Computed values

## Fe5GaGe2 (P2/c), double counting: fixed, bands: pbesol, kelvin: 600
PBEsol+DMFT at 600 K with a fixed double counting results
magnetic ions' share of the states at the poorer edge of the gap by DMFT, taken as 0 if there is no gap or a wide band sets it: 0.00 %

## Fe2NdGe2 (I4/mmm)
r2SCAN+DMFT at 600 K with a fixed double counting results
remark: 4f levels left out; 4f moments left out
magnetic ions' share of the states at the poorer edge of the gap by DMFT, taken as 0 if there is no gap or a wide band sets it: 0.00 %
mean lasting moment of the Fe atoms by DMFT: 1.46 μB

## TiCr2S4 (C2/m)
PBEsol+DMFT at 600 K with a fixed double counting results
magnetic ions' share of the states at the poorer edge of the gap by DMFT, taken as 0 if there is no gap or a wide band sets it: 0.00 %

## cubic Laves phase Co2Nb, double counting: fixed, bands: r2scan, kelvin: 600
r2SCAN+DMFT at 600 K with a fixed double counting results
magnetic ions' share of the states at the poorer edge of the gap by DMFT, taken as 0 if there is no gap or a wide band sets it: 0.00 %

## W2B (I4/mcm)
PBEsol+DMFT at 600 K with a fixed double counting results
magnetic ions' share of the states at the poorer edge of the gap by DMFT, taken as 0 if there is no gap or a wide band sets it: 0.00 %

## Co2Ni5 (C2/m), double counting: fixed, bands: pbesol, kelvin: 600
PBEsol+DMFT at 600 K with a fixed double counting results
magnetic ions' share of the states at the poorer edge of the gap by DMFT, taken as 0 if there is no gap or a wide band sets it: 0.00 %

## Nb2Ba5RbTe10 (I422), double counting: fixed, bands: pbesol, kelvin: 600
PBEsol+DMFT at 600 K with a fixed double counting results
magnetic ions' share of the states at the poorer edge of the gap by DMFT, taken as 0 if there is no gap or a wide band sets it: 0.00 %

## Sn3Ti5O (P63/mcm)
r2SCAN+DMFT at 600 K with a fixed double counting results
magnetic ions' share of the states at the poorer edge of the gap by DMFT, taken as 0 if there is no gap or a wide band sets it: 0.00 %

## orthorhombic NiHoO3, double counting: following, bands: r2scan, kelvin: 600
r2SCAN+DMFT at 600 K with no U on the anions results
remark: 4f levels left out
magnetic ions' share of the states at the poorer edge of the gap by DMFT, taken as 0 if there is no gap or a wide band sets it: 0.00 %

## Fe6Nb7B8 (P6/m), double counting: fixed, bands: pbesol, kelvin: 600
PBEsol+DMFT at 600 K with a fixed double counting results
magnetic ions' share of the states at the poorer edge of the gap by DMFT, taken as 0 if there is no gap or a wide band sets it: 0.00 %

## Ga3Co4Ge (R3)
PBEsol+DMFT at 600 K with a fixed double counting results
magnetic ions' share of the states at the poorer edge of the gap by DMFT, taken as 0 if there is no gap or a wide band sets it: 0.00 %

## VScO3 (Pnma), u: 8.0, double counting: following, bands: r2scan, kelvin: 600
r2SCAN+DMFT at 600 K with U = 8 eV results
magnetic ions' share of the states at the poorer edge of the gap by DMFT, taken as 0 if there is no gap or a wide band sets it: 84 %